formula  symmetry  functional  mean atomic volume [A^3/atom]
GaAlPSe  R3m  optB86b-vdW  22.8